Simulation summary

PBE0 predicts that Ti3SiC2 in P63/mmc has a unit-cell volume (12 atoms) of 141.4 Å³.
revPBE+D3(BJ) predicts that scandium aluminate (ScAlO₃) in R-3c, no. 167 has a unit-cell volume (hexagonal axes) of 283.8 Å³, a number of formula units Z of 6 and a volume per atom of 9.461 Å³.
LDA predicts that Cr4N in Cmmm has a unit-cell volume (Z = 2) of 99.28 Å³ and a volume per atom of 9.928 Å³.
PET-MAD-S 1.6 (machine-learned potential) gives Hg4SSe2Te in P3m1 a unit-cell volume of 241.9 Å³ and a number of formula units Z of 1.
PET-MAD-S 1.6 (machine-learned potential) gives AuClCsF₂ in C2/m, no. 12 a unit-cell volume (20 atoms) of 539.1 Å³ and a volume per atom of 26.95 Å³.
r²SCAN predicts that Ba₂FNaO₄Si in I4/mcm, no. 140 has a unit-cell volume (Z = 4) of 586.1 Å³.
rMS-RPBEl gives CdPt₅Si in P4/mmm, no. 123 a unit-cell volume of 109.9 Å³, a number of atoms in the cell of 7 and a volume per atom of 15.70 Å³.
r²SCAN gives CeP₁₂Ru₄ in Im-3, no. 204 a unit-cell volume (Z = 2) of 523.7 Å³ and a volume per atom of 15.40 Å³.
PBEsol predicts that BaEu₄Y₄ in I4/mmm, no. 139 has a unit-cell volume of 624.4 Å³ and a number of formula units Z of 2.
r2SCAN+D3 predicts that B₁₅Na in Imma, no. 74 has a unit-cell volume of 499.2 Å³ and a number of formula units Z of 4.
r2SCAN+rVV10 predicts that C₃H₇NO₅ in P2₁/c, no. 14 has a unit-cell volume of 519.7 Å³, a number of atoms in the cell of 64 and a volume per atom of 8.120 Å³.
r²SCAN gives Al₄CaIr₂Rh in R-3m, no. 166 a unit-cell volume (hexagonal axes) of 401.0 Å³ and a number of formula units Z of 3.